DFT results

formula	symmetry	method	result
Zr2V4Zn3N3	C2/c	DFT (r2SCAN)	Bader volume averaged over Zr sites 14.2 Å³; Bader volume averaged over V sites 10.1 Å³; Bader volume averaged over Zn sites 16.8 Å³; Bader volume averaged over N sites 10.2 Å³
Y3Zn2Si4	C2/m, monoclinic	DFT (r2SCAN)	Bader volume averaged over Y sites 16.0 Å³; Bader volume averaged over Zn sites 18.1 Å³; Bader volume averaged over Si sites 22.1 Å³